Na2HfS3 in C2/m was studied in r²SCAN, where its hole effective mass along a equals 0.61 m0, its hole eff. mass (b direction) equals 0.81 m0 and its hole effective mass perpendicular to the ab plane equals 5.2 m0.
Within r²SCAN, SrVP2O8 in C2/m is found to have a ΔHf of -2.76 eV/atom.
Within DD-RSH-CAM, Sr(SCN)2 in C2/c is found to have a calculated DD-RSH-CAM band gap of 6.59 eV.
Holes in Mg6SiSn2 in Immm was studied in HSE06 with spin–orbit coupling, where its (S²σ/τ)_max at room temperature equals 9.8 ×10¹⁰ W/(m K² s), its (S²σ/τ)_max at T = 600 K equals 32 ×10¹⁰ W/(m K² s) and its (S²σ/τ)_max at T = 900 K equals 59 ×10¹⁰ W/(m K² s).